Calculated properties

[DFT-PBEsol] BaZn2As2 [P-3m1]: unit cell volume = 117.2 Å³, number of formula units Z = 1
[DFT-PBEsol] Ag2S [Cmcm]: unit cell volume = 231.8 Å³, number of formula units Z = 4
[DFT-HSE06] CsSrBiBr6 [P312]: unit cell volume (Z = 1) = 414.3 Å³
[DFT-r2SCAN] CoNiPt2 [Cmmm]: unit cell volume (8 atoms) = 106.4 Å³
[DFT-PBEsol] Ra2IrH4 [I4/mmm]: unit cell volume (14 atoms) = 261.7 Å³
[DFT-r2SCAN] InAlSe2 [C2/c]: unit cell volume = 437.7 Å³, number of atoms in the cell = 16
[r2SCAN+SOC] Pb2CdSnTe4 [R-3m]: unit cell volume (hexagonal axes) = 777.0 Å³, number of atoms in the cell = 24
[HSE06+D3] BeZnI2Br2 [C2]: unit cell volume (Z = 2) = 423.7 Å³
[Stillinger-Weber (force field)] CdHgZn2Te3Se [Cm]: unit cell volume (16 atoms) = 472.9 Å³, volume per atom = 29.56 Å³
[DFT-r2SCAN] Li3Ce3MnSe8 [R-3m]: unit cell volume (hexagonal axes) = 1130 Å³, number of atoms in the cell = 45
[SOGGA11] RuRhZnSn [F-43m]: unit cell volume = 248.0 Å³, number of formula units Z = 4
[r2SCAN+D3(BJ)] ordered MoS1.5Se0.5 [P21/m]: unit cell volume (12 atoms) = 222.6 Å³
[r2SCAN+rVV10] Tl4HgF4 [I4/m]: unit cell volume = 396.2 Å³, number of atoms in the cell = 18
[DFT-PBEsol] LiNbO3-type LiTaO3: unit cell volume (hexagonal axes) = 315.1 Å³, number of atoms in the cell = 30, volume per atom = 10.50 Å³
[PW91] TaSnS4 [Cmmm]: unit cell volume (Z = 2) = 277.0 Å³
[DFT-r2SCAN] RuO2 [P42/mnm]: unit cell volume = 62.56 Å³, number of atoms in the cell = 6, volume per atom = 10.43 Å³
[DFT-r2SCAN] Y6Mg23 [Fm-3m]: unit cell volume = 2866 Å³, number of formula units Z = 4
[DFT-PBEsol] Ag2LiAsSe4 [I-4]: unit cell volume = 390.4 Å³, number of formula units Z = 2, volume per atom = 24.40 Å³
[DFT-PBEsol] Ta2WSiC4 [P3m1]: unit cell volume = 101.7 Å³, number of formula units Z = 1, volume per atom = 12.72 Å³
[DFT-PBEsol] CdZnSe2 [R3m]: unit cell volume (hexagonal axes) = 302.8 Å³, number of formula units Z = 3
[HISS] LaHfRh2 [P4/mmm]: unit cell volume (4 atoms) = 78.84 Å³, volume per atom = 19.71 Å³
[CHGNet 0.3.0 (machine-learned potential)] Pu2Co [P-62m]: unit cell volume = 188.7 Å³, number of formula units Z = 3
[DFT-PBEsol] KNbTeO6 [Ima2]: unit cell volume = 549.4 Å³, number of atoms in the cell = 36, volume per atom = 15.26 Å³
[r2SCAN+rVV10] TaAg3Po4 [P-43m]: unit cell volume = 269.8 Å³, number of atoms in the cell = 8, volume per atom = 33.73 Å³